Computed values

We ran DFT-r2SCAN on Cl incorporated on the N site (Cl_N) in Al3NO3 glass (mean across sites) (remark: the same calculation in HSE06 failed its lab check in oxides; a learned potential made the glass) and found that its trap level Et − Ev (+2/+1) is 2.86 eV, its trap level Et − Ev (+1/0) is 2.64 eV and its trap level Et − Ev (+2/0) is 2.75 eV. When Y6NiSi2S14 (P3, trigonal) (absolute temperature 600 K) is calculated with DFT-r2SCAN, the κL along a in a single 100 nm grain is 0.87 W m⁻¹ K⁻¹, the lattice thermal conductivity along the b axis within a single 100 nm grain is 0.87 W m⁻¹ K⁻¹ and the intragrain lattice thermal conductivity along c for a grain size of 100 nm is 0.94 W m⁻¹ K⁻¹. We ran DFT-HSE06 on EuFCl (P4/nmm, tetragonal) (+2% axial strain in the [001] direction) and found that its net magnetic moment μ is 2.3 μB per atom. We ran r2SCAN+SOC on electrons in the conduction band of Cu2B2Se3S (C2, monoclinic) and found that its maximum power factor divided by relaxation time at 300 K with a Seebeck coefficient magnitude of at least 100 μV/K is 4.4 ×10¹⁰ W/(m K² s) and its maximum power factor divided by relaxation time at 600 K with a Seebeck coefficient magnitude of at least 100 μV/K is 25 ×10¹⁰ W/(m K² s). When C2H4S2 (Pna21, orthorhombic) (under 4.5 GPa pressure) is calculated with HSE06+D3, the calculated min. direct gap is 3.033 eV. We ran GW (G0W0 from r2SCAN) on Y2Sc2AlN5 (R3m, rhombohedral) (-1% axial strain in the [1-100] direction) and found that its calculated bandgap is 0.8 eV. We ran DFT-r2SCAN on HfGe2 on GaSb(110) and found that its specific interface energy γi is 0.619 J/m2. When YZr2Ga (Cmcm, orthorhombic) is calculated with DFT-r2SCAN, the ε2^inter(0.5 eV) is 77, the ε2^inter(0.75 eV) is 49, the ε2^inter(1 eV) is 45, the ε2^inter(1.25 eV) is 33, the ε2^inter(1.5 eV) is 22 and the ε2^inter(2 eV) is 13. When LiTiNiAl (F-43m, cubic) is calculated with DFT-r2SCAN, the ΔHf is -0.5 eV per atom. We ran WC on Ti3Co (Immm, orthorhombic) and found that its average volume per atom is 14 Å³ per atom. When Ir5Ga2Si (Pbam, orthorhombic) is calculated with DFT-r2SCAN, the g(EF) is 0.29 per eV per atom. We ran DFT-r2SCAN on Hf2Ni2Cu2InAl (P-4m2, tetragonal) and found that its calculated fundamental gap including spin–orbit effects is 0.00 eV. We ran PBEsol+U on ScSnMoO6 (P42nm, tetragonal) (remark: signs depend on the cell's orientation) and found that its piezoelectric modulus e15 is 0.18 C/m², its piezoelectric modulus e31 is -0.18 C/m² and its piezoelectric modulus e33 is -0.70 C/m². When Hf2Pd2In (P4/mbm) is calculated with DFT-r2SCAN (remark: has imaginary modes; without LO-TO splitting), the ω_max(Γ) is 209 cm⁻¹. We ran DFT-HSE06 on TlFeS2 (C2/m, monoclinic) and found that its high-frequency dielectric constant ε∞ is 6.74, its RI is 2.60, its n_max − n_min is 0.376, its reflectivity below the band gap is 0.197 and its electronic polarizability is 15.4 Å³ per formula unit. When Hf3Ti2Ga3 (P63/mcm, hexagonal) is calculated with DFT-r2SCAN, the bulk modulus is 129 GPa.